First-principles data

When Ga2Fe2S5 in P63/mmc, No. 194 is calculated with r²SCAN+rVV10, the nearest-neighbour Ga–S distance is 2.20 Å and the nearest-neighbour Fe–S distance is 2.47 Å.